V8Cr2Ir [C2/m] by r2SCAN meta-GGA => colour CIELAB (L*) 81, colour CIELAB (a*) 1, colour CIELAB (b*) 3, colour CIELAB (C*) 3
Sc2ZrNi2 [P4/mbm] by r2SCAN meta-GGA => colour CIELAB (L*) 77, colour CIELAB (a*) 3, colour CIELAB (b*) 1, colour CIELAB (C*) 3
Sc3RhGa5 [P-62m] by r2SCAN meta-GGA => colour CIELAB (L*) 78, colour CIELAB (a*) -2, colour CIELAB (b*) 3, colour CIELAB (C*) 3
LaNi4Zn [F-43m] by r2SCAN meta-GGA => colour CIELAB (L*) 81, colour CIELAB (a*) -1, colour CIELAB (b*) 13, colour CIELAB (C*) 13
SrRuP [P4/nmm] by r2SCAN+rVV10 => colour CIELAB (L*) 70, colour CIELAB (a*) 0.00, colour CIELAB (b*) 13, colour CIELAB (C*) 13
Sc3Rh2Ga3Ge [P-62m] by r2SCAN meta-GGA => colour CIELAB (L*) 78, colour CIELAB (a*) 0.00, colour CIELAB (b*) 4, colour CIELAB (C*) 4
ScHf2Ag [Pmma] by r2SCAN meta-GGA => colour CIELAB (L*) 79, colour CIELAB (a*) 0.00, colour CIELAB (b*) 2, colour CIELAB (C*) 2
La2Au3As3 [P63/mcm] by r2SCAN+rVV10 => colour CIELAB (L*) 76, colour CIELAB (a*) 0.00, colour CIELAB (b*) 7, colour CIELAB (C*) 7
La2Pd [Pnma] by r2SCAN meta-GGA => colour CIELAB (L*) 81, colour CIELAB (a*) 1, colour CIELAB (b*) 8, colour CIELAB (C*) 9
MgMnPt6 [P4/mmm] by r2SCAN meta-GGA => colour CIELAB (L*) 82, colour CIELAB (a*) 4, colour CIELAB (b*) -8, colour CIELAB (C*) 9
TaNi3Pd2 [Cmmm] by r2SCAN meta-GGA => colour CIELAB (L*) 82, colour CIELAB (a*) 1, colour CIELAB (b*) -1, colour CIELAB (C*) 1
Ba2AuAl [R3m] by r2SCAN+rVV10 => colour CIELAB (L*) 80, colour CIELAB (a*) -1, colour CIELAB (b*) 8, colour CIELAB (C*) 8
Cu2Al [Cmcm] by r2SCAN meta-GGA => colour CIELAB (L*) 76, colour CIELAB (a*) 17, colour CIELAB (b*) 0.00, colour CIELAB (C*) 17
EuMgGa3 [I-4m2] by r2SCAN meta-GGA => colour CIELAB (L*) 79, colour CIELAB (a*) -1, colour CIELAB (b*) -1, colour CIELAB (C*) 1
Sr3Ir2Zn4 [C2/m] by r2SCAN meta-GGA => colour CIELAB (L*) 78, colour CIELAB (a*) -1, colour CIELAB (b*) 1, colour CIELAB (C*) 1
FeRuIr2 [P4/mmm] by r2SCAN meta-GGA => colour CIELAB (L*) 88, colour CIELAB (a*) -1, colour CIELAB (b*) 1, colour CIELAB (C*) 1